According to r²SCAN+rVV10, amorphous Zr60Ti40 oxide (remark: a learned potential made the glass) has a vibrational contribution to the entropy at 300 K of 2.15 k_B per atom and a zero-point energy of 71.3 meV atom⁻¹.